Compound  Symmetry  Method  Result
MoCu6  P6/mcc  r²SCAN  cell volume V (14 atoms) 172.6 Å³
Co6Zn5Ge  P2/m  r²SCAN  cell volume V 147.0 Å³; number of atoms in the cell 12
K6NpO6  R-3  r²SCAN  cell volume V (hexagonal axes) 731.6 Å³; number of atoms in the cell 39
SrPb(CN2)2  R-3m  r²SCAN  cell volume V (hexagonal axes, Z = 3) 415.0 Å³
Ca12Bi7InGe12O48  R-3  r2SCANh  cell volume V (hexagonal axes) 3223 Å³; number of formula units Z 3; volume per atom 13.43 Å³
Pt2GaGe2  P63/mmc  r²SCAN  cell volume V (10 atoms) 175.7 Å³
Hf5In4Al  P4/mmm  HSE12s+SOC  cell volume V (10 atoms) 209.9 Å³; volume per atom 20.99 Å³
Cs2AgPBr6  P4/mmm  SevenNet-l3i5 (machine-learned potential)  cell volume V 330.9 Å³; number of atoms in the cell 10
Zr5Sb3As  P63/mcm  r²SCAN  cell volume V 383.8 Å³; number of atoms in the cell 18; volume per atom 21.32 Å³
Na2InBi  Cmcm  SevenNet-0 (machine-learned potential)  cell volume V 486.7 Å³; number of formula units Z 4
Tl5In3Zr2Te8  P1  r²SCAN  cell volume V 611.6 Å³; number of formula units Z 1; volume per atom 33.98 Å³
ZrSn2  Fddd  r²SCAN  cell volume V (24 atoms) 547.2 Å³
Nb4SnSiC2  P-6m2  r²SCAN  cell volume V 119.3 Å³; number of formula units Z 1
CaZn3O4  I-42m  GGA-PBEsol  cell volume V 207.4 Å³; number of formula units Z 2
TiTa3Nb2C3  P3m1  r²SCAN  cell volume V 124.0 Å³; number of formula units Z 1
ordered Hf1.5Zr1.5C2  P3m1  GGA-PBEsol  cell volume V 150.9 Å³; number of atoms in the cell 10